* Rb₂TlBiCl₆ (#225): DFT (PBEsol) unit cell volume (Z = 4) 1431 Å³, volume per atom 35.77 Å³
* In₄P₂AsSb (#25): DFT (PBE) cell volume (8 atoms) 236.4 Å³, volume per atom 29.56 Å³
* RuCuCo (#25): DFT (PBEsol) unit cell volume 71.06 Å³, number of atoms in the cell 6, volume per atom 11.84 Å³
* H₃GaNF₃ (#39): WC volume of the unit cell (Z = 4) 286.5 Å³
* RaBeSe₂ (#12): r2SCAN+rVV10 volume of the conventional unit cell (16 atoms) 423.0 Å³, volume per atom 26.44 Å³
* Y₃C₄S (#139): DFT (r2SCAN) unit cell volume (Z = 2) 257.4 Å³
* M-carbon (C): DFT (r2SCAN) unit cell volume 94.81 Å³, number of atoms in the cell 16
* TaIrGe (P-43m): MACE-MPA-0 (machine-learned potential) conventional cell volume (12 atoms) 227.6 Å³
* CaFePtSi2 (I-4m2): DFT (r2SCAN) cell volume (Z = 2) 160.6 Å³
* CaRhAl5 (P4/mmm): hybrid DFT (HSE06) volume of the unit cell (Z = 1) 126.7 Å³, volume per atom 18.10 Å³
* TiTaRe₂ (#47): DFT (PBEsol) volume of the conventional unit cell 61.24 Å³, number of atoms in the cell 4
* ordered Zr₀.₅Ti₀.₅Te₂ (#12): DFT-LDA cell volume 324.6 Å³, number of atoms in the cell 12
* ordered Ta₀.₅Nb₀.₅N (#174): DFT (PBEsol) conventional cell volume 134.6 Å³, number of atoms in the cell 12
* TiReS₃Se (#160): BEEF-vdW cell volume V (hexagonal axes) 357.0 Å³, number of formula units Z 3
* Fe₃As (#221): DFT (r2SCAN) unit cell volume 50.92 Å³, number of atoms in the cell 4
* NbRuMo₄ (#65): hybrid DFT (HSE06) volume of the conventional unit cell 185.2 Å³, number of formula units Z 2
* PbSrZr₂O₆ (#38): MACE-MPA-0 (machine-learned potential) volume of the unit cell (20 atoms) 301.3 Å³
* LiAgFeNbO₅ (#5): DFT (r2SCAN) conventional cell volume (72 atoms) 876.2 Å³, volume per atom 12.17 Å³
* HfSi3O8 (Immm): PET-OMAD-S (machine-learned potential) cell volume V 216.9 Å³, number of atoms in the cell 24, volume per atom 9.039 Å³
* Ag₅Cu₄Ge₂Sb (#156): PET-OMat-S (machine-learned potential) unit cell volume 202.6 Å³, number of atoms in the cell 12
* ZrGeSeTe₃ (#36): r2SCAN+D3(BJ) unit-cell volume 698.0 Å³, number of formula units Z 4
* KNaBa2Br6 (R3): DFT (r2SCAN) unit cell volume (hexagonal axes) 1182 Å³, number of atoms in the cell 30, volume per atom 39.38 Å³
* SbBrF₂ (#36): r2SCAN+D4 cell volume V (16 atoms) 367.8 Å³
* Ni₈PbBi (#8): r2SCAN+rVV10 conventional cell volume 291.0 Å³, number of formula units Z 2
* Be₄RuGe (#216): DFT-LDA volume of the unit cell (24 atoms) 221.8 Å³
* Cu4ZrTe4 (I-42m): DFT (r2SCAN) cell volume (Z = 2) 447.3 Å³
* NiAuCo₃In (#187): DFT (r2SCAN) cell volume V 83.18 Å³, number of atoms in the cell 6
* InZr₃N₂ (#194): DFT (PBEsol) unit cell volume (Z = 2) 182.9 Å³
* YRh₂Si₂ (#129): DFT (r2SCAN) unit cell volume (10 atoms) 164.0 Å³
* NiAu₂InSn (#156): LAK unit-cell volume 107.1 Å³, number of formula units Z 1
* SnSi4C (Imm2): DFT (r2SCAN) unit-cell volume 222.2 Å³, number of formula units Z 2, volume per atom 18.52 Å³
* Ce₃ZrO₈ (#221): DFT (r2SCAN) cell volume (Z = 1) 153.2 Å³